Computed values

At the GGA-PBE level, In₂NSb (Pmn2₁, No. 31) shows a cell volume (8 atoms) of 193.0 Å³ and a volume per atom of 24.12 Å³.
According to GGA-PBEsol, MgY₂Ni₄Si₃ (P4̄m2, No. 115) has a cell volume (Z = 1) of 151.3 Å³.
At the MACE-MPA-0 (machine-learned potential) level, ordered In₀.₇₅Ga₀.₂₅P₀.₂₅Sb₀.₇₅ (Cm, No. 8) shows a cell volume (16 atoms) of 512.4 Å³.
According to PET-MAD-S 1.6 (machine-learned potential), InGaAl₂N₃As (Pm, No. 6) has a cell volume of 113.4 Å³ and a number of atoms in the cell of 8.
At the r²SCAN level, BaSm₂PdO₅ (P4/mbm, No. 127) shows a cell volume (18 atoms) of 261.9 Å³.
At the r²SCAN level, Hf8FeCoZn2 (I4/mmm) shows a cell volume of 446.4 Å³ and a number of atoms in the cell of 24.
At the r²SCAN level, RuRhP (F4̄3m, No. 216) shows a cell volume of 167.5 Å³ and a number of atoms in the cell of 12.
At the r²SCAN level, B2 VMn shows a cell volume (Z = 1) of 26.34 Å³ and a volume per atom of 13.17 Å³.
At the r²SCAN level, In₄AsPSb₂ (I4̄, No. 82) shows a cell volume of 494.2 Å³ and a number of formula units Z of 2.
According to MACE-MPA-0 (machine-learned potential), AgCo₄MnSe₈ (F4̄3m, No. 216) has a cell volume of 1074 Å³ and a number of formula units Z of 4.
According to MS0, Ba₂OsO₆ (P3̄m1, No. 164) has a cell volume of 129.9 Å³, a number of formula units Z of 1 and a volume per atom of 14.43 Å³.
At the GGA-PBEsol level, GeTi2O6 (C2) (remark: doubtful) shows a cell volume of 307.8 Å³ and a number of atoms in the cell of 18.
According to r²SCAN+rVV10, KPdAlBr₆ (P1̄, No. 2) has a cell volume of 597.1 Å³, a number of atoms in the cell of 18 and a volume per atom of 33.17 Å³.
According to r²SCAN, Lu₂WO₆ (I4̄2m, No. 121) has a cell volume (Z = 2) of 243.7 Å³ and a volume per atom of 13.54 Å³.
According to BEEF-vdW, P (P2/m, No. 10) has a cell volume of 85.80 Å³ and a number of atoms in the cell of 4.
At the PET-OMat-S (machine-learned potential) level, NiCu4Zn5 (P4/mmm) shows a cell volume (10 atoms) of 127.7 Å³.
At the SevenNet-l3i5 (machine-learned potential) level, Mg₂TiSiO₆ (Cm, No. 8) shows a cell volume of 225.5 Å³ and a number of formula units Z of 2.
At the PET-OMat-S (machine-learned potential) level, Zr₅VAu₂ (P4̄m2, No. 115) (remark: not the ground state) shows a cell volume (Z = 1) of 161.0 Å³ and a volume per atom of 20.12 Å³.
According to GGA-PBE, TiNbCN (R3m, No. 160) has a cell volume (hexagonal axes) of 125.9 Å³ and a number of atoms in the cell of 12.
According to GGA-PBEsol, TaNi (Pnma, No. 62) has a cell volume of 113.2 Å³ and a number of atoms in the cell of 8.
At the MACE-MPA-0 (machine-learned potential) level, Ge5SSeTe3 (R3m) (remark: doubtful: it relaxed to a cell whose proportions differ from the given one's by over 8%) shows a cell volume (hexagonal axes, 30 atoms) of 999.9 Å³.
At the SevenNet-0 (machine-learned potential) level, Sr₂PbSnO₆ (I4/m, No. 87) shows a cell volume (20 atoms) of 291.8 Å³.
At the GGA-PBEsol level, Sr₄As₂HBr (R3̄m, No. 166) shows a cell volume (hexagonal axes) of 695.6 Å³ and a number of atoms in the cell of 24.
According to r²SCAN+rVV10, Li2BeSe2 (P2/m) has a cell volume of 169.0 Å³ and a number of atoms in the cell of 10.
At the r²SCAN+rVV10 level, PdC (P1, No. 1) shows a cell volume (80 atoms) of 964.0 Å³.
According to HSE, ordered YGa₀.₅Al₀.₅N₂ (C2/m, No. 12) has a cell volume (16 atoms) of 185.1 Å³.
According to PET-OMAD-S (machine-learned potential), SnGe₃ (I4̄2d, No. 122) has a cell volume of 408.6 Å³ and a number of formula units Z of 4.
At the GGA-PBE level, Na₂AuAgZn₂ (P6̄m2, No. 187) shows a cell volume of 119.3 Å³, a number of atoms in the cell of 6 and a volume per atom of 19.89 Å³.
According to LDA, ScAgSn2 (P4/mmm) has a cell volume (Z = 1) of 81.12 Å³.
According to optPBE-vdW, Mg4ZnCdO6 (Pm) has a cell volume (12 atoms) of 125.5 Å³.
According to rVV10, zinc-blende CdS (F-43m) has a cell volume (8 atoms) of 210.3 Å³.
According to r²SCAN, HfTaNb (Imma) has a cell volume of 237.8 Å³, a number of formula units Z of 4 and a volume per atom of 19.82 Å³.